Computed values

We ran r2SCAN meta-GGA on a (011)-oriented orthorhombic CoFeCrGe surface (Imm2) (half a layer of Fe termination above Cr) and found that its work function is 4.3 eV.
When the (103) surface of ErFeC (P42/mmc) is calculated with r2SCAN meta-GGA, the work function is 3.4 eV.
We ran r2SCAN meta-GGA on a (010)-oriented B-phase VO2 surface and found that its work function is 5.0 eV. Experimentally, VO2 (P21/c) has a work function of 4.81 eV.
We ran HISS on a (100)-oriented tetragonal Zn2Pt2La surface (I4/mmm) (8.0 Å thick film) and found that its work function is 3.8 eV.
When a (011)-oriented orthorhombic AgPt2Ca2 surface (Immm) (half a layer of Ag termination above Pt) is calculated with r2SCAN meta-GGA, the work function is 3.7 eV.
When a (110)-oriented tetragonal Ga2PdRu surface (P4/mmm) (8.6 Å thick film) is calculated with DFT-LDA, the work function is 4.9 eV.
When a (110)-oriented orthorhombic Zn12Pt7 surface (Pbam) (Zn termination above Pt, half a layer of Zn, Pt, Zn, Pt, Zn, half a layer of Zn, PtZn2 and Zn) is calculated with r2SCAN meta-GGA, the work function is 4.5 eV.
When the (100) surface of LiFe2Ru6Al3 (Immm) is calculated with r2SCAN meta-GGA, the work function is 4.7 eV.
We ran r2SCAN meta-GGA on a (130)-oriented orthorhombic WTa2C3 surface (Immm) and found that its work function is 3.9 eV.
When the (100) face of geversite (PtSb2) (Sb termination above Pt) is calculated with r2SCAN meta-GGA, the work function is 4.7 eV.
We ran TM on the (001) surface of TiPt (Pnma) (8.2 Å film) and found that its work function is 4.0 eV.
When a (100)-oriented orthorhombic Cd4Er surface (Imma) is calculated with r2SCAN meta-GGA, the work function is 3.9 eV.
We ran WC on a (110)-oriented tetragonal AuPt surface (P4/nmm) (7.9 Å thick film) and found that its work function is 5.3 eV.
When the (010) surface of TiIrO4 (Cmmm) is calculated with r2SCAN meta-GGA, the work function is 6.0 eV.
When the (110) surface of Mn2CoAl (F-43m) (ending in Mn2CoAl over Mn2CoAl) is calculated with r2SCAN meta-GGA, the work function is 4.8 eV.
When a (130)-oriented orthorhombic Au3YCa2 surface (Cmmm) (half a layer of Au termination above Au and Ca2Y) is calculated with r2SCAN meta-GGA, the work function is 3.8 eV.
When a (0001)-oriented hexagonal Bi3Sr5 surface (P63/mcm) (Sr3Bi3 termination above 2 Sr) is calculated with r2SCAN+rVV10, the work function is 3.1 eV.
We ran r2SCAN meta-GGA on the (11-21) surface of Zr3Pd2PtIn3 (P-62m) (ending in Pt over In) and found that its work function is 4.4 eV.
When the (231) surface of PtCu4 (I4/m) is calculated with r2SCAN meta-GGA, the work function is 4.8 eV.
We ran r2SCAN meta-GGA on a (01-15)-oriented rhombohedral Cr2Nb2C3 surface (R-3m) and found that its work function is 3.8 eV.
When the (10-1) surface of V2CuAl (P21/m) (ending in V over V) is calculated with r2SCAN meta-GGA, the work function is 3.8 eV.
When the (112) surface of Ba2Ag4In3Sn (P-4m2) (ending in In over Ag) is calculated with r2SCAN meta-GGA, the work function is 3.3 eV.
We ran r2SCAN meta-GGA on the (0001) surface of Sn2Te3 (R-3m) and found that its work function is 4.9 eV.
When a (110)-oriented tetragonal Zn5AgPt4 surface (P4/mmm) (8.0 Å thick film) is calculated with r2SCAN meta-GGA, the work function is 4.7 eV.